{"formula": "Al2InAs3", "sg": "P3m1", "xc": "WC", "conventional cell volume (6 atoms) [Å³]": 147.3, "volume per atom [Å³]": 24.56}
{"formula": "Al3Ga4NAs6", "sg": "R3m", "xc": "r2SCAN", "unit-cell volume (hexagonal axes, 42 atoms) [Å³]": 880.8}
{"formula": "HfTiS2Se2", "sg": "Pm", "xc": "LDA", "volume of the conventional unit cell [Å³]": 122.8, "number of formula units Z": 1}
{"formula": "WV2S4", "sg": "P-1", "xc": "r2SCAN", "conventional cell volume (Z = 2) [Å³]": 232.4}
{"formula": "Hf4TlC2Bi3", "sg": "R-3m", "xc": "r2SCAN", "volume of the conventional unit cell (hexagonal axes, Z = 6) [Å³]": 1323, "volume per atom [Å³]": 22.05}
{"formula": "GaIn2P3", "sg": "P3m1", "xc": "PET-OMat-S (machine-learned potential)", "cell volume V (Z = 1) [Å³]": 147.5, "volume per atom [Å³]": 24.58}
{"formula": "Pb2Pu", "sg": "I4_1/amd", "xc": "r2SCAN", "unit-cell volume (Z = 8) [Å³]": 694.3}
{"formula": "ScZn3InO6", "sg": "R3m", "xc": "rev-vdW-DF2", "cell volume (hexagonal axes) [Å³]": 418.0, "number of formula units Z": 3, "volume per atom [Å³]": 12.67}
{"formula": "cubic rubidium nickel fluoride", "xc": "r²SCAN+U", "volume of the conventional unit cell [Å³]": 67.85, "number of formula units Z": 1}
{"formula": "Li5PS4Cl2", "sg": "Amm2", "xc": "LDA", "cell volume V (Z = 2) [Å³]": 415.8}
{"formula": "IrCo3TaTi", "sg": "R3m", "xc": "r²SCAN+rVV10", "unit cell volume (hexagonal axes, Z = 3) [Å³]": 240.5}
{"formula": "Sn5STe4", "sg": "R-3m", "xc": "r2SCAN", "unit cell volume (hexagonal axes) [Å³]": 917.2, "number of formula units Z": 3, "volume per atom [Å³]": 30.57}
{"formula": "lithium thioantimonate", "sg": "I-42m", "xc": "LDA", "conventional cell volume (16 atoms) [Å³]": 329.0}
{"formula": "ZnTe", "sg": "F-43m", "xc": "revPBE+D3(BJ)", "unit-cell volume [Å³]": 220.1, "number of atoms in the cell": 8}
{"formula": "AlPd6Sb", "sg": "P4/mmm", "xc": "r2SCAN", "unit cell volume (Z = 1) [Å³]": 122.7}
{"formula": "VMo2N3", "sg": "P-6m2", "xc": "PBE", "conventional cell volume (6 atoms) [Å³]": 58.50}
{"formula": "HgCd4S4Se", "sg": "Imm2", "xc": "HSE06", "cell volume [Å³]": 525.1, "number of atoms in the cell": 20}
{"formula": "Pb6CdSTe6", "sg": "R3m", "xc": "GFN1-xTB (tight binding)", "cell volume V (hexagonal axes, Z = 3) [Å³]": 1214, "volume per atom [Å³]": 28.91}
{"formula": "In3CaCs3I8", "sg": "R-3m", "xc": "r²SCAN+rVV10", "unit-cell volume (hexagonal axes, Z = 3) [Å³]": 2255, "volume per atom [Å³]": 50.12}
{"formula": "Mg3BeSeTe3", "sg": "Pmm2", "xc": "ωB97X", "unit cell volume [Å³]": 232.6, "number of atoms in the cell": 8}
{"formula": "ScKO2", "sg": "R-3m", "xc": "r2SCAN", "volume of the conventional unit cell (hexagonal axes) [Å³]": 163.8, "number of atoms in the cell": 12, "volume per atom [Å³]": 13.65}
{"formula": "GaRbS2", "sg": "C2/c", "xc": "PET-OMat-S (machine-learned potential)", "cell volume V [Å³]": 488.3, "number of formula units Z": 4}
{"formula": "BaSrHf2O6", "sg": "P4/mmm", "xc": "PET-MAD-S 1.6 (machine-learned potential)", "unit cell volume (10 atoms) [Å³]": 142.4}
{"formula": "Pb2SnO4", "sg": "Pmc2_1", "xc": "PBEsol", "unit cell volume (Z = 4) [Å³]": 504.1}
{"formula": "Pd3Pt3Cu2", "sg": "Pmmm", "xc": "r2SCAN", "unit cell volume (8 atoms) [Å³]": 114.1}
{"formula": "tellurium dioxide", "sg": "I4_1md", "xc": "HSE06", "cell volume (12 atoms) [Å³]": 211.1, "volume per atom [Å³]": 17.59}
{"formula": "Ca6SO2Cl6", "sg": "P-31m", "xc": "r²SCAN+D3(BJ)", "cell volume [Å³]": 336.2, "number of atoms in the cell": 15}
{"formula": "MnRh2S4", "sg": "Fd-3m", "xc": "PET-OMat-S (machine-learned potential)", "unit cell volume [Å³]": 1012, "number of atoms in the cell": 56}
{"formula": "PbSi5Ge6", "sg": "P3m1", "xc": "SevenNet-l3i5 (machine-learned potential)", "cell volume V [Å³]": 283.3, "number of formula units Z": 1}
{"formula": "LaO2", "sg": "P-1", "xc": "SevenNet-l3i5 (machine-learned potential)", "cell volume [Å³]": 148.3, "number of atoms in the cell": 9}
{"formula": "NdNi2Sb2", "sg": "I4/mmm", "xc": "r2SCAN", "volume of the conventional unit cell (10 atoms) [Å³]": 200.4}
{"formula": "CaCNBi", "sg": "R3m", "xc": "revPBE", "remark": "doubtful: it relaxed to a cell whose proportions differ from the given one's by over 8%", "volume of the unit cell (hexagonal axes, Z = 3) [Å³]": 389.2}